CoZrHfSi₂ (space group C2/m, no. 12)
functional: r2SCAN
volume of the conventional unit cell (20 atoms): 312.7 Å³
volume per atom: 15.63 Å³

AcN₂ (space group C2/c, no. 15)
functional: r2SCAN
conventional cell volume: 193.3 Å³
number of atoms in the cell: 12
volume per atom: 16.11 Å³

K8SeS3 (space group Pm-3m)
functional: PBE+D3(BJ)
volume of the unit cell: 405.9 Å³
number of formula units Z: 1

BaAlSiH (space group P-3m1)
functional: r2SCAN+D3
unit cell volume (8 atoms): 168.6 Å³
volume per atom: 21.08 Å³

Y₃Si₆N₁₁ (space group P4bm, no. 100)
functional: PBEsol
volume of the unit cell (40 atoms): 474.1 Å³

CoMoW (space group P3m1, no. 156)
functional: EAM (force field)
cell volume V (3 atoms): 46.07 Å³
volume per atom: 15.36 Å³

MgBa₂Se₂F₂ (space group P4̄m2, no. 115)
functional: HSE06
cell volume (7 atoms): 172.3 Å³
volume per atom: 24.61 Å³

PtRh₄V₃ (space group Pmma, no. 51)
functional: r2SCAN
unit cell volume (16 atoms): 218.9 Å³
volume per atom: 13.68 Å³

Bi₂O₂Se (space group I4/mmm, no. 139)
functional: r2SCAN
unit cell volume (Z = 2): 186.6 Å³

Pb₆S₅ (space group C2/m, no. 12)
functional: optB86b-vdW
unit cell volume: 604.3 Å³
number of atoms in the cell: 22

Cu₂AuMg (space group I4̄m2, no. 119)
functional: PET-OMAD-S (machine-learned potential)
unit cell volume: 113.0 Å³
number of formula units Z: 2

CoNiGeSi3 (space group R3m)
functional: r2SCAN
volume of the conventional unit cell (hexagonal axes, Z = 3): 236.8 Å³
volume per atom: 13.16 Å³

CrNdOS₂ (space group C2/m, no. 12)
functional: r2SCAN
unit-cell volume: 337.2 Å³
number of atoms in the cell: 20

CsSbS₂ (space group C2/c, no. 15)
functional: PBE
cell volume: 618.2 Å³
number of formula units Z: 4

Pb₈Li₆NaCl₂₄ (space group P1̄, no. 2)
functional: HSEsol
unit-cell volume: 2019 Å³
number of atoms in the cell: 78

BaSrAgBi (space group F-43m)
functional: HSE06
unit cell volume: 563.9 Å³
number of formula units Z: 4

cubic double perovskite TaBiBa₂O₆
functional: PBEsol
volume of the conventional unit cell (40 atoms): 632.4 Å³
volume per atom: 15.81 Å³

Pt₂TiS₂Se₄ (space group P3m1, no. 156)
functional: HSE06+D3(BJ)
volume of the unit cell: 172.8 Å³
number of atoms in the cell: 9

Ba₂OCl₂ (space group Ibam, no. 72)
functional: vdW-DF-cx
unit-cell volume: 566.7 Å³
number of atoms in the cell: 20

Ni₄SmSb₂ (space group I4/mcm, no. 140)
functional: r2SCAN
unit cell volume (Z = 4): 452.5 Å³

AlZn₂Cu₅ (space group I4/mmm, no. 139)
functional: PBEsol
unit cell volume: 194.1 Å³
number of atoms in the cell: 16

Tc₂OBr₂Cl₄ (space group C2/m, no. 12)
functional: r2SCAN+rVV10
unit-cell volume (Z = 2): 408.6 Å³
volume per atom: 22.70 Å³

GaTl₂CsF₆ (space group R3̄m, no. 166)
functional: r2SCAN
cell volume V (hexagonal axes): 626.7 Å³
number of formula units Z: 3

TlPd₂Tm₅ (space group P4/mmm, no. 123)
functional: r2SCAN
cell volume V (Z = 1): 194.0 Å³